Calculated properties

* PbAg₈ (I4/mmm, tetragonal): r2SCAN+rVV10 atomic volume 18.1 Å^3/atom
* Ir₂LaB₂ (Fddd, orthorhombic): r2SCAN+rVV10 atomic volume 15.2 Å^3/atom